| formula | symmetry | method | net magnetic moment [μB/atom] |
|---|---|---|---|
| lithium cobalt tin sulfide (Li2CoSnS4) | Pc, monoclinic | r²SCAN | 0.00 |
| chromium hafnium zirconium sulfide (Cr2HfZr2S8) | C2/m, monoclinic | HSE03 | 0.49 |